{"compound": "Zr2InGa", "space_group": "P4/mmm", "method": "GGA-PBEsol", "conventional cell volume [Å³]": 78.68, "number of formula units Z": 1, "volume per atom [Å³]": 19.67}
{"compound": "HfZrS4", "space_group": "R-3m", "method": "GGA-PBEsol", "conventional cell volume (hexagonal axes) [Å³]": 328.9, "number of formula units Z": 3}
{"compound": "ordered Ga0.5Al0.5N", "space_group": "Cm", "method": "LDA", "conventional cell volume [Å³]": 256.5, "number of atoms in the cell": 24, "volume per atom [Å³]": 10.69}
{"compound": "SiO2", "space_group": "C2/c", "method": "PET-OMAD-S+D3(BJ) (machine-learned potential)", "unit cell volume (24 atoms) [Å³]": 333.0}
{"compound": "KCaWNbO6", "space_group": "F-43m", "method": "GGA-PBE", "unit-cell volume (Z = 4) [Å³]": 509.7, "volume per atom [Å³]": 12.74}
{"compound": "Cs2MgSn3Se8", "space_group": "P212121", "method": "RPBE", "remark": "it relaxed far from the starting structure", "volume of the unit cell [Å³]": 2421, "number of atoms in the cell": 56}
{"compound": "ordered Sc0.5Al0.5N", "space_group": "P4/mmm", "method": "WC", "unit-cell volume [Å³]": 39.87, "number of atoms in the cell": 4}
{"compound": "La2TiFeO6", "space_group": "Fm-3m", "method": "PET-OMat-S (machine-learned potential)", "volume of the conventional unit cell [Å³]": 481.0, "number of atoms in the cell": 40, "volume per atom [Å³]": 12.02}
{"compound": "Sc2Hf5Ti2N10", "space_group": "Cmcm", "method": "r²SCAN", "volume of the conventional unit cell [Å³]": 851.2, "number of formula units Z": 4}
{"compound": "SrSnO3", "space_group": "R-3c", "method": "r²SCAN", "volume of the conventional unit cell (hexagonal axes, 30 atoms) [Å³]": 398.1, "volume per atom [Å³]": 13.27}
{"compound": "BaSr3Zn2", "space_group": "C2/m", "method": "PET-OMat-S (machine-learned potential)", "conventional cell volume (24 atoms) [Å³]": 1005}
{"compound": "SnFCl", "space_group": "P4/nmm", "method": "HSE06", "unit-cell volume [Å³]": 120.1, "number of atoms in the cell": 6}
{"compound": "Cu2HgSnS2Se2", "space_group": "C2", "method": "PET-OMAD-S (machine-learned potential)", "unit-cell volume [Å³]": 358.4, "number of formula units Z": 2}
{"compound": "NaB3O5", "space_group": "P2_1/c", "method": "HSE06+D3", "volume of the unit cell (108 atoms) [Å³]": 1177, "volume per atom [Å³]": 10.90}
{"compound": "Hf3AlN", "space_group": "Cmcm", "method": "r2SCAN+rVV10", "unit cell volume (20 atoms) [Å³]": 329.8}
{"compound": "GeSi3", "space_group": "I-42d", "method": "PET-OMat-S (machine-learned potential)", "cell volume [Å³]": 338.0, "number of formula units Z": 4}
{"compound": "Ti6PdZn", "space_group": "Pm-3", "method": "r²SCAN", "unit-cell volume [Å³]": 128.8, "number of formula units Z": 1, "volume per atom [Å³]": 16.10}
{"compound": "BaCu2Se2", "space_group": "P-3m1", "method": "GGA-PBEsol", "unit cell volume [Å³]": 108.8, "number of atoms in the cell": 5}
{"compound": "Li2CuBi", "space_group": "Cmcm", "method": "GGA-PBEsol", "cell volume (16 atoms) [Å³]": 307.1}
{"compound": "Sn2Ge4Se2Te3S", "space_group": "Cm", "method": "HSE06", "volume of the conventional unit cell [Å³]": 644.7, "number of formula units Z": 2}
{"compound": "ordered ScIn0.5Al0.5O3", "space_group": "Cm", "method": "MACE-MPA-0 (machine-learned potential)", "unit cell volume [Å³]": 255.0, "number of atoms in the cell": 20}
{"compound": "ScCuOTe", "space_group": "Pmm2", "method": "GGA-PBE", "unit cell volume (4 atoms) [Å³]": 74.55, "volume per atom [Å³]": 18.64}
{"compound": "Mo2CrSi6", "space_group": "C222", "method": "r²SCAN", "unit cell volume [Å³]": 230.2, "number of atoms in the cell": 18}
{"compound": "MoCr3Al2C2", "space_group": "P3m1", "method": "SevenNet-l3i5 (machine-learned potential)", "cell volume V [Å³]": 94.00, "number of atoms in the cell": 8}
{"compound": "SrAgP3O9", "space_group": "P-1", "method": "r²SCAN", "volume of the unit cell [Å³]": 376.9, "number of atoms in the cell": 28}
{"compound": "BiAs5Se6Te3", "space_group": "P3m1", "method": "HSE06+D3", "unit-cell volume (Z = 1) [Å³]": 377.7, "volume per atom [Å³]": 25.18}
{"compound": "IrSn2Sb", "space_group": "Cmce", "method": "r²SCAN", "cell volume V (Z = 8) [Å³]": 715.5, "volume per atom [Å³]": 22.36}
{"compound": "Ag4GaTa3O12", "space_group": "P21/m", "method": "r²SCAN", "unit cell volume [Å³]": 464.8, "number of atoms in the cell": 40}
{"compound": "MgZnSe2", "space_group": "P3m1", "method": "PET-OMat-S (machine-learned potential)", "conventional cell volume [Å³]": 101.2, "number of formula units Z": 1}
{"compound": "TlAgCd2S4", "space_group": "P-42c", "method": "r2SCAN+rVV10", "volume of the unit cell [Å³]": 402.2, "number of atoms in the cell": 16}
{"compound": "MgHg2Cd2S5", "space_group": "Imm2", "method": "PET-OMAD-S (machine-learned potential)", "cell volume [Å³]": 489.8, "number of atoms in the cell": 20, "volume per atom [Å³]": 24.49}
{"compound": "Ta2NbN3", "space_group": "Cm", "method": "GGA-PBEsol", "volume of the conventional unit cell [Å³]": 127.7, "number of formula units Z": 2}